Calculated properties

non-crystalline InSiOx (In:Si = 74:26) was studied in DFT-r2SCAN (remark: a learned potential made the glass), where its low-frequency dielectric constant equals 12.877.